Simulation summary

| compound | space group | functional | remark | result | observed |
|---|---|---|---|---|---|
| Ca2NiSi | R3m, #160 | r²SCAN+rVV10 | - | E above hull 29 meV per atom; atomization energy per atom 3.99 eV atom⁻¹; electronic DOS g(E_F) 0.64 per eV per atom; bare electronic specific heat coefficient γ 6.00 mJ/(mol K²); crystallographic density D_x 2.66 g/cc | - |
| SrPt2Sb2 | P21/m | r2SCAN | - | E above hull 0.0 meV per atom; atomization energy per atom 4.51 eV atom⁻¹; electronic DOS g(E_F) 0.45 per eV per atom; bare electronic specific heat coefficient γ 5.30 mJ/(mol K²); crystallographic density D_x 10.24 g/cc; formation energy per atom including spin-orbit coupling -0.829 eV atom⁻¹ | SrPt2Sb2 (phase not stated): Sommerfeld coefficient = 9.2 mJ/(mol K²) (polycrystal, arc-melted; structure differs from tetragonal CaBe2Ge2 type) |
| LiPtF6 | R-3, #148 | r2SCAN | - | E above hull 0.0 meV per atom; atomization energy per atom 3.45 eV atom⁻¹; electronic DOS g(E_F) 0.54 per eV per atom; bare electronic specific heat coefficient γ 10.16 mJ/(mol K²); crystallographic density D_x 5.46 g/cc; formation energy per atom including spin-orbit coupling -1.924 eV atom⁻¹ | - |
| Y3Rh4Zn4 | Immm | r2SCAN | - | E above hull 50 meV per atom; atomization energy per atom 4.29 eV atom⁻¹; electronic DOS g(E_F) 0.42 per eV per atom; bare electronic specific heat coefficient γ 10.8 mJ/(mol K²); crystallographic density D_x 7.87 g/cc | - |
| Sr3Zn9Al2 | Immm, #71 | r2SCAN | - | E above hull 57 meV per atom; atomization energy per atom 2.07 eV atom⁻¹; electronic DOS g(E_F) 0.38 per eV per atom; bare electronic specific heat coefficient γ 12.5 mJ/(mol K²); crystallographic density D_x 5.33 g/cc | - |
| La2Ag3In4Al | P-4m2 | r2SCAN | - | E above hull 27 meV per atom; atomization energy per atom 3.39 eV atom⁻¹; electronic DOS g(E_F) 0.44 per eV per atom; bare electronic specific heat coefficient γ 10.4 mJ/(mol K²); crystallographic density D_x 7.44 g/cc | - |
| Ti6CuSn2 | P-62m | r2SCAN | - | E above hull 73 meV per atom; atomization energy per atom 4.52 eV atom⁻¹; electronic DOS g(E_F) 0.61 per eV per atom; bare electronic specific heat coefficient γ 13.05 mJ/(mol K²); crystallographic density D_x 6.08 g/cc; formation energy per atom including spin-orbit coupling -0.244 eV atom⁻¹ | - |
| Mg3Au2 | P-3m1, #164 | r2SCAN | - | E above hull 12 meV per atom; atomization energy per atom 2.94 eV atom⁻¹; electronic DOS g(E_F) 0.40 per eV per atom; bare electronic specific heat coefficient γ 4.65 mJ/(mol K²); crystallographic density D_x 7.77 g/cc; formation energy per atom including spin-orbit coupling -0.563 eV atom⁻¹ | - |
| YRhCu | P-6m2, #187 | r2SCAN | - | E above hull 113 meV per atom; atomization energy per atom 4.97 eV atom⁻¹; electronic DOS g(E_F) 0.50 per eV per atom; bare electronic specific heat coefficient γ 3.51 mJ/(mol K²); crystallographic density D_x 7.60 g/cc | - |
| TmPtGa | Pnma | r2SCAN | 4f levels left out | E above hull 0.0 meV per atom; electronic DOS g(E_F) 0.45 per eV per atom; bare electronic specific heat coefficient γ 3.18 mJ/(mol K²); crystallographic density D_x 12.81 g/cc; formation energy per atom including spin-orbit coupling -1.222 eV atom⁻¹ | - |
| Zr5IrZn4 | P4/mmm, #123 | r2SCAN | - | E above hull 37 meV per atom; atomization energy per atom 4.58 eV atom⁻¹; electronic DOS g(E_F) 0.41 per eV per atom; bare electronic specific heat coefficient γ 9.7 mJ/(mol K²); crystallographic density D_x 8.28 g/cc; formation energy per atom including spin-orbit coupling -0.433 eV atom⁻¹ | - |
| LaIrGe2 | Cmcm, #63 | r2SCAN | - | E above hull 0.0 meV per atom; atomization energy per atom 5.60 eV atom⁻¹; electronic DOS g(E_F) 0.45 per eV per atom; bare electronic specific heat coefficient γ 4.24 mJ/(mol K²); crystallographic density D_x 9.48 g/cc; formation energy per atom including spin-orbit coupling -0.890 eV atom⁻¹ | - |
| Y3ZnSn3 | C2/m, #12 | r2SCAN | - | E above hull 44 meV per atom; atomization energy per atom 4.11 eV atom⁻¹; electronic DOS g(E_F) 0.47 per eV per atom; bare electronic specific heat coefficient γ 7.77 mJ/(mol K²); crystallographic density D_x 6.42 g/cc; formation energy per atom including spin-orbit coupling -0.739 eV atom⁻¹ | - |
| Ba3Sr7Ca2 | P2/m, #10 | r2SCAN | - | E above hull 63 meV per atom; atomization energy per atom 1.85 eV atom⁻¹; electronic DOS g(E_F) 0.83 per eV per atom; bare electronic specific heat coefficient γ 23.5 mJ/(mol K²); crystallographic density D_x 2.65 g/cc | - |
| La3GeSb | Cmcm | r²SCAN+rVV10 | - | E above hull 80 meV per atom; atomization energy per atom 4.93 eV atom⁻¹; electronic DOS g(E_F) 0.70 per eV per atom; bare electronic specific heat coefficient γ 8.30 mJ/(mol K²); crystallographic density D_x 6.29 g/cc; formation energy per atom including spin-orbit coupling -1.026 eV atom⁻¹ | - |
| CsRhTiS3 | P2_1/m, #11 | r2SCAN | - | E above hull 83 meV per atom; atomization energy per atom 4.52 eV atom⁻¹; electronic DOS g(E_F) 0.35 per eV per atom; bare electronic specific heat coefficient γ 4.98 mJ/(mol K²); crystallographic density D_x 4.49 g/cc | - |